DFT results

Formula & Method & Remark & Result & measured \\
\hline
rock-salt neptunium monophosphide & DFT (PBEsol) & - & volumetric mass density 10.57 g/cm³; avg. NN distance r_NN 2.761 Å; a 5.522 Å; average distance from the P site to its 6 nearest neighbors 2.761 Å & a = 5.61 Å (NaCl type) \\
glassy W61Si39 & r2SCAN meta-GGA & a learned potential made the glass & DC electrical resistivity at 300 K in the Kubo–Greenwood formalism 187 uOhm cm & - \\